Simulation summary

ordered Hf0.25Zr0.75O2 in P1 by vdW-DF (remark: doubtful: it includes the strain energy of another functional's geometry) → energy of mixing ΔE_mix (reference states: HfO2 and ZrO2, both in space group P21/c) 0.571 meV/atom